First-principles data

With HSEsol, we obtain for Zr3CuAs (Cmcm) (remark: doubtful: it relaxed to a cell whose proportions differ from the given one's by over 8%) a unit cell volume (Z = 4) of 399.3 Å³. With HSE06, we obtain for L10 CoPt (P4/mmm) (remark: doubtful: it relaxed to a cell whose proportions differ from the given one's by over 8%) a unit cell volume of 28.37 Å³, a number of formula units Z of 1 and a volume per atom of 14.18 Å³. With SevenNet-0 (machine-learned potential), we obtain for Ca2PbSnO6 (P4/mmm) a unit cell volume of 143.3 Å³ and a number of formula units Z of 1. Calculations on Nb2Ti2C3 (R3m) with PBEsol yield a unit cell volume (hexagonal axes, 21 atoms) of 246.5 Å³ and a volume per atom of 11.74 Å³. Calculations on LiEuPdSi2 (P4/nmm) with PBE+U yield a unit cell volume of 194.5 Å³, a number of atoms in the cell of 10 and a volume per atom of 19.45 Å³. Calculations on Y5Cu3 (P-1) with r2SCAN yield a unit cell volume (16 atoms) of 400.6 Å³ and a volume per atom of 25.04 Å³. Calculations on NdPd3H4 (I4/mmm) with r2SCAN+rVV10 yield a unit cell volume (32 atoms) of 358.1 Å³. Calculations on Th5Pd2Au (I4/mcm) with r2SCAN yield a unit cell volume of 847.4 Å³, a number of formula units Z of 4 and a volume per atom of 26.48 Å³.